DFT results

Crystal & Space group & System & Method & Remark & Formation energy with Fermi level in mid gap [eV] \\
\hline
NaBH$_{4}$ & P4$_{2}$/nmc & H-site vacancy, μ$_{i}$ fixed by the host's decomposition phases & r2SCAN with HSE06 band edges & - & 1.18 \\
B1 PbSe & - & Co dopant on a Pb site, at the defect's most favorable μ limit & r2SCAN+rVV10 with HSE06 band edges & - & 1.10 \\
scheelite-type KTcO$_{4}$ & I4$_{1}$/a & Mo dopant on a Tc site, at the defect's most favorable μ limit & r2SCAN with HSE06 band edges & further charges may be stable & 1.54 \\
CuAuSe$_{4}$ (copper gold selenide) & P2$_{1}$/m & S dopant on a Se site, 2e position (0.65, 0.25, 0.07), grown under conditions most conducive to this defect & r2SCAN with HSE06 band edges & - & 0.19 \\